Computed values

- rhombohedral BiBaO3, (0001) slab, terminated by a half-occupied layer of Bi over BaO3, from the bulk band edges: HSE conduction band minimum below the vacuum level 3.2 eV
- GaW4Ta2B7 in C2, no. 5: PET-OMAD-S (machine-learned potential) ΔEf -0.3 eV atom⁻¹
- LaSr2NaS4 in P2/m, no. 10: HSE calculated Eg^dir 2.61 eV, calculated Eg (with SOC) 2.59 eV
- CaN2Cl2 in C2/m: r2SCAN+rVV10 E_above_hull 24 meV atom⁻¹, atomisation energy per atom 4.57 eV atom⁻¹, ρ 1.82 g/cm³
- tetragonal TiBaO3, ruthenium-on-barium substitution (Ru_Ba): r2SCAN with HSE06 band edges (remark: further charges may be stable; By its imaginary polar vibration the perfect crystal would distort at 0 K, and these numbers are for the undistorted form) (4+/2+) transition level above the valence band 1.28 eV, (4+/2+) transition level below the conduction band 2.04 eV, (0/1-) acceptor level above the valence band 2.96 eV, (0/1-) acceptor level below the conduction band 0.35 eV, (1-/2-) double acceptor level above the valence band 3.17 eV, (1-/2-) double acceptor level below the conduction band 0.14 eV
- Al2Ca6O in C2/m, no. 12: r²SCAN mean imaginary relative permittivity ε″ due to interband transitions in the 800–2500 nm range 12.4, ⟨σ_abs⟩/V over the 700–1350 nm band for a small sphere in H₂O 6.0 μm² per μm³, ⟨σ_abs⟩/V over the 400–700 nm band for a small sphere in H₂O 27.0 μm² per μm³
- h-RuZrP in P-62m, no. 189: r²SCAN average linear thermal expansion coefficient at 1000 K 9.3 10⁻⁶/K, average linear thermal expansion coefficient at 1300 K 9.3 10⁻⁶/K
- DyAsTe in Pnma, no. 62, (101) slab, terminated by DyTe over Te: r²SCAN surface energy σ 0.7 J/m²
- ordered CaIr2Sn0.5Ge1.5 in P-4m2, no. 115: r²SCAN cell volume per atom 19 Å^3/atom
- Al2RhRu3Ti2 in I-4m2, no. 119: vdW-DF3-opt1 ΔEf -0.9 eV atom⁻¹
- Zn8Pd4Y in I4/mmm, no. 139: r²SCAN cell volume per atom 16 Å^3/atom
- BaTe3 in P-421m: r²SCAN mh* (Fröhlich model) 1.1 m0, Frohlich mass (electron) 0.64 m0